{"formula": "tetragonal ordered Zr0.5Ti0.5Se2", "sg": "#115", "xc": "SevenNet-0 (machine-learned potential)", "conventional cell volume [Å³]": 136.6, "number of atoms in the cell": 6, "volume per atom [Å³]": 22.77}
{"formula": "tetragonal Ba2Mg2As2O", "sg": "#139", "xc": "r²SCAN", "unit cell volume [Å³]": 331.0, "number of formula units Z": 2}
{"formula": "fct CoPt", "xc": "EAM (force field)", "volume of the unit cell [Å³]": 25.76, "number of formula units Z": 1, "volume per atom [Å³]": 12.88}
{"formula": "LiPbP", "sg": "P42/mmc", "xc": "GGA-PBEsol", "cell volume (Z = 2) [Å³]": 151.5}
{"formula": "rhombohedral CaLaH4F", "sg": "#160", "xc": "r²SCAN", "cell volume (hexagonal axes) [Å³]": 256.2, "number of formula units Z": 3, "volume per atom [Å³]": 12.20}
{"formula": "MgIn2ZrN4", "sg": "I-42m", "xc": "r2SCAN+D3(BJ)-ATM", "unit-cell volume (Z = 2) [Å³]": 236.4}
{"formula": "tetragonal HfVNi2", "sg": "#123", "xc": "GGA-PBEsol", "cell volume V (4 atoms) [Å³]": 54.59}
{"formula": "rhombohedral Sc2CBr", "sg": "#160", "xc": "r²SCAN", "cell volume V (hexagonal axes) [Å³]": 205.8, "number of atoms in the cell": 12, "volume per atom [Å³]": 17.15}
{"formula": "orthorhombic Mn3Ir2Sb3", "sg": "#44", "xc": "r²SCAN", "unit cell volume [Å³]": 325.8, "number of formula units Z": 2}
{"formula": "Pb2WO5", "sg": "C2/m", "xc": "SevenNet-0 (machine-learned potential)", "cell volume V (32 atoms) [Å³]": 606.4, "volume per atom [Å³]": 18.95}
{"formula": "tetragonal Li2Zr6BCl15", "sg": "#139", "xc": "r2SCAN+rVV10", "conventional cell volume (Z = 2) [Å³]": 1043}
{"formula": "orthorhombic gallium(III) telluride", "sg": "#44", "xc": "r2SCAN+rVV10", "unit cell volume (Z = 2) [Å³]": 313.1, "volume per atom [Å³]": 31.31}
{"formula": "ZnHg3Te4", "sg": "Amm2", "xc": "BEEF-vdW", "conventional cell volume [Å³]": 611.4, "number of formula units Z": 2}
{"formula": "PbSiO3", "sg": "Pm-3m", "xc": "r²SCAN", "volume of the conventional unit cell [Å³]": 51.05, "number of formula units Z": 1}
{"formula": "triclinic C20H10F4I2N4", "sg": "#2", "xc": "r2SCAN+rVV10", "unit cell volume [Å³]": 938.4, "number of atoms in the cell": 80, "volume per atom [Å³]": 11.73}
{"formula": "monoclinic Pd8SbAs2", "sg": "#12", "xc": "r²SCAN", "volume of the conventional unit cell [Å³]": 349.4, "number of atoms in the cell": 22, "volume per atom [Å³]": 15.88}
{"formula": "K2TeBr4I2", "sg": "I4/mmm", "xc": "r²SCAN", "volume of the conventional unit cell [Å³]": 683.8, "number of formula units Z": 2}
{"formula": "orthorhombic CrAlGe", "sg": "#43", "xc": "r²SCAN", "cell volume V [Å³]": 353.0, "number of formula units Z": 8, "volume per atom [Å³]": 14.71}
{"formula": "orthorhombic AlTeI", "sg": "#58", "xc": "r2SCAN+rVV10", "conventional cell volume (12 atoms) [Å³]": 431.5}
{"formula": "cubic MnCo2", "sg": "#227", "xc": "HSE", "unit-cell volume (Z = 8) [Å³]": 308.4}
{"formula": "monoclinic BaAs2Se4", "sg": "#9", "xc": "r2SCAN+rVV10", "unit cell volume [Å³]": 800.8, "number of formula units Z": 4}
{"formula": "tetragonal RbLi2TeF", "sg": "#123", "xc": "WC", "cell volume [Å³]": 114.5, "number of atoms in the cell": 5}
{"formula": "tetragonal MgYScPd2", "sg": "#119", "xc": "r²SCAN", "volume of the unit cell (10 atoms) [Å³]": 210.3, "volume per atom [Å³]": 21.03}
{"formula": "orthorhombic Sr3NiZn2", "sg": "#62", "xc": "r2SCAN+rVV10", "cell volume V [Å³]": 694.3, "number of atoms in the cell": 24}